First-principles data

Task: estimate the DFT (r2SCAN) result for Ba$_{2}$Sr$_{2}$Ga$_{3}$ (C2/m, monoclinic).
Answer: magnitude of the Sr quadrupole coupling constant 40.9 MHz and highest-frequency Sr NQR line 6.82 MHz

Task: estimate the r2SCAN+rVV10 result for α-Al(110) deposited on anti-K2NiF4-type Ca$_{4}$Bi$_{2}$O(001), fit 2.
Answer: closest atomic contact across the interface 2.90 Å and interface dipole potential step ΔV 0.875 eV

Task: estimate the DFT (PBEsol) result for TiAl$_{4}$ (I4/m, tetragonal).
Answer: volume per atom 15.9 Å³/atom

Task: estimate the r2SCAN+rVV10 result for amorphous Sn$_{12}$Ge$_{50}$Te$_{38}$ (at.%) (remark: a learned potential made the glass; this method failed its lab check; its conductivities tend to be low).
Answer: Allen–Feldman κ at 600 K 0.185 W m-1 K-1

Q: What does DFT (r2SCAN) give for ZrCuGeAs (P4/nmm, tetragonal)?
A: The volume per atom is 16.6 Å³/atom.

Q: What does DFT (r2SCAN) give for MnPd$_{3}$Ag$_{2}$ (Cmmm, orthorhombic)?
A: The EFG V$_{zz}$ (Mn) is -0.92 ×10²¹ V/m², the Mn-site field-gradient asymmetry parameter is 0.21, the magnitude of the Mn quadrupole coupling constant is 7.33 MHz and the highest-frequency Mn NQR line is 2.18 MHz.

Q: What does hybrid DFT (HSE06) give for ferrous pseudobrookite (FeTi$_{2}$O$_{5}$)?
A: The calculated smallest direct band-gap energy E$_{g}$,dir is 2.07 eV, the density is 4.19 g/cm^3 and the signed distance to the hull of all other phases (positive above) is -11 meV atom⁻¹.

Task: estimate the r2SCAN+rVV10 with HSE06 band edges result for trigonal CaZn$_{2}$P$_{2}$(0001) on a hexagonal WSe$_{2}$(0001) substrate.
Answer: valence band offset ΔE$_{v}$ (positive if lower in WSe$_{2}$) 0.657 eV and conduction band offset ΔE$_{c}$ (positive if lower in WSe$_{2}$) 0.738 eV

Task: estimate the r2SCAN+rVV10 with HSE06 band edges result for the interface between Au(111) and Hf-ended SrHfO$_{3}$(101).
Answer: Schottky barrier Φ$_{n}$ 3.32 eV

Q: What does DFT (r2SCAN) give for Fe3Ni2Pd3 (Pmmm)?
A: The resistivity × MFP, worst axis is 13.0 ×10⁻¹⁶ Ω m² and the charge-current spin polarization P$_{j}$ is 62 %.

Q: What does hybrid DFT (HSE06) give for the (100) surface of YWN$_{3}$ (Ama2, orthorhombic) (YWN$_{3}$ termination above YWN$_{3}$, from the bulk band edges)?
A: The CBM depth below vacuum is 2.73 eV.

Q: What does r2SCAN+rVV10 give for orthorhombic TiGe$_{2}$(010) deposited on foordite SnNb$_{2}$O$_{6}$(001)?
A: The closest atomic contact across the interface is 1.91 Å and the interface dipole potential step ΔV is -0.10 eV.

Q: What does DFT (r2SCAN) give for Mg6SeS5 (C2/m) (at 300 K)?
A: The phonon thermal conductivity (κ$_{ph}$) is 6.3 W m-1 K-1, the lattice contribution to thermal conductivity in the isotopically pure limit is 6.4 W m-1 K-1, the lattice thermal conductivity at a grain size of 100 nm is 3.9 W m-1 K-1, the thermal diffusivity due to phonons is 3.0 mm²/s, the constant-volume heat capacity is 2.08 MJ/(m³ K) and the specific-heat-weighted anharmonic phonon linewidth in percent of frequency is 1.7.

Task: estimate the DFT (r2SCAN) result for Y$_{2}$Pd$_{3}$AgGa$_{4}$ (P$\bar{4}$m2, tetragonal).
Answer: modulus of elasticity in shear 18.8 GPa, Young's modulus 53.4 GPa, Poisson's ratio 0.42, density 7.87 g/cm^3, bulk modulus 111 GPa and universal anisotropy index A^U 7.3

Task: estimate the r2SCAN+U result for Li$_{4}$FePdO$_{6}$ (C2, monoclinic).
Answer: ΔE$_{hull}$ 15 meV atom⁻¹ and density 4.51 g/cm^3

Q: What does DFT (r2SCAN) give for Sr$_{6}$Ir$_{5}$O$_{15}$ (R32, rhombohedral)?
A: The E$_{f}$ is -1.91 eV/atom.

Task: estimate the r2SCAN + SOC result for holes in LaBiOSe$_{2}$ (P4/nmm, tetragonal) (remark: The undoped crystal's own electrons and holes change the coefficient by 10 μV/K or more up to 10¹⁹ per cm³ at 600 K and up to 10²⁰ at 900 K, and the second set's often at heavier doping and lower temperature too. Those values, of which some even have their sign reversed, hang on the gap, and on giving electrons and holes the same relaxation time. r2SCAN usually makes a gap too narrow. HSE06 gives these bands a gap of 0.44 eV).
Answer: 300 K Seebeck coefficient when doped to 1e+18 carriers per cubic centimeter 485 μV K⁻¹, 300 K Seebeck coefficient when doped to 1e+19 carriers per cubic centimeter 291 μV K⁻¹, 300 K Seebeck coefficient when doped to 1e+20 carriers per cubic centimeter 100 μV K⁻¹ and 300 K Seebeck coefficient when doped to 1e+21 carriers per cubic centimeter 50 μV K⁻¹

Q: What does DFT (PBEsol) give for NiSiP$_{2}$ (C2, monoclinic)?
A: The volume per atom is 16.5 Å³/atom.

Q: What does hybrid DFT (HSE06) give for YAsTe (Pnma, orthorhombic)?
A: The calculated smallest direct band-gap energy E$_{g}$,dir is 0.59 eV and the calculated E$_{gap}$ with SO coupling is 0.52 eV.

Q: What does DFT (r2SCAN) give for Re$_{3}$Ru$_{2}$OsB$_{9}$ (P3m1, trigonal)?
A: The magnetization M is 0.00 μ_B/atom.

Task: estimate the r2SCAN+rVV10 result for orthorhombic Pd$_{3}$S(001) deposited on cubic La$_{2}$Hf$_{2}$O$_{7}$(110).
Answer: closest atomic contact across the interface 2.10 Å

Q: What does r2SCAN with HSE06's shift give for amorphous Si60Sr23B9Y8 oxynitride with 35% N (remark: a learned potential made the glass)?
A: The calculated E$_{Tauc}$ is 4.912 eV and the n at 633 nm is 1.767.

Q: What does r2SCAN+rVV10 give for amorphous Si58C19H16O7 at 2.292 g/cm³ (remark: a learned potential made the glass)?
A: The pressure is -2.0 GPa.

Task: estimate the r2SCAN+rVV10 result for C10H18N2O6 (P21).
Answer: mean Bader basin volume V$_{Bader}$ of C 7.8 Å3, mean Bader basin volume V$_{Bader}$ of H 4.6 Å3, mean Bader basin volume V$_{Bader}$ of O 17.2 Å3 and mean Bader basin volume V$_{Bader}$ of N 13.1 Å3